Within DFT (r2SCAN), Co₂₁Nd₅B₄ (No. 191) is found to have a distance to the convex hull of 70 meV per atom, a N(E_F) of 0.75 per eV per atom, a bare electronic specific heat coefficient γ of 52.8 mJ/(mol K²), a crystallographic density D_x of 8.49 g/cm3 and a total magnetic moment μ_tot excluding 4f electrons of 25.50 μB per formula unit.